formula; symmetry; case; functional; remark; result
Al₂GeLa₂O₁₀Si; C2, No. 5; -; r²SCAN; -; formation energy -3.22 eV/atom
As₂Sc₃Te; I4/mmm, No. 139; -; r²SCAN; -; formation energy -1.49 eV/atom
Ca₂Ge₂PtSi; Fmmm, No. 69; -; r²SCAN; -; "unscreened Drude plasma energy 3.27 eV; minimum unscreened plasma energy over polarizations 2.39 eV; first (lowest) plasmon energy 14.63 eV; total solar absorptance of an opaque surface 56 %; visible light transmittance of a 10 nm film 28 %; hyperbolic bandwidth 0.00 eV"
Co(H3PO4)2(H2PO4)2; P-1; -; r2SCAN+U+rVV10; -; ⟨μ_spin(Co)⟩ including induced moments 3 μ_B
BiGdTe; P4/nmm, No. 129; temperature: 300, grain: 50, mass of: Te, mass: 16.0; Boltzmann equation in r2SCAN, with Te's mass set to 16; "without scattering by electrons or spins; metallic, and in good metals electrons carry most of the heat; the lattice part leaves out scattering by electrons, so may be too high"; "b-axis lattice thermal conductivity at room temperature (BTE, r2SCAN) with the atomic mass of one element changed 5.85 W/m-K; κL along c at room temperature (r2SCAN BTE, mass of one atomic species changed) 1.44 W/m-K; mean phonon thermal conductivity κph for 50 nm grains at room temperature from the Boltzmann transport equation with r2SCAN force constants and an altered mass for one atomic species 3.00 W/m-K"
o-HfO₂; Pca2₁, No. 29; substitutional W impurity at the Hf site (WHf); HSE; some electrons of W_Hf(-4) may be the host's own; "(3-/4-) level relative to the valence band maximum 5.43 eV; (3-/4-) level's depth below the conduction band minimum 0.66 eV"
amorphous In8Se56S36; -; -; r2SCAN+rVV10; "a learned potential made the glass; this method failed its lab check; its conductivities tend to be low"; Allen–Feldman thermal conductivity κAF at T = 600 K 0.131 W/m-K
Al₄Ir₃Mn (001) surface; Pmmm, No. 47; outermost layer IrAl, subsurface IrAl and IrAl; r²SCAN; -; work function Φ 5.11 eV
CaIn₂Te₄; R3̄m, No. 166; NSP calculation; r2SCAN+rVV10; -; atomic volume 31.9 Å³/atom
BaSi2O2N2; Pbcn; Si vacancy, in the growth that favours it most; r2SCAN with HSE06 band edges; -; defect formation energy at mid-gap 7.61 eV
InAlP2; I-42d; C on P's site; r2SCAN with HSE06 band edges; -; "(0/1-) level relative to the valence band maximum 0.05 eV; (0/1-) level's depth below the conduction band minimum 2.30 eV"
Hf₂MnNa₂Te₆; C2/m, No. 12; -; r2SCAN+rVV10 shifted to the HSE06 gap; -; "theoretical onset–gap separation (E_onset − E_gap) 0.27 eV; direct optical absorption onset E_onset at 10 μm⁻¹ 1.61 eV; direct optical absorption coefficient α at λ = 589 nm 22 per μm; theoretical maximum power conversion efficiency of a 0.5 μm thick solar cell from direct absorption 25.2 %"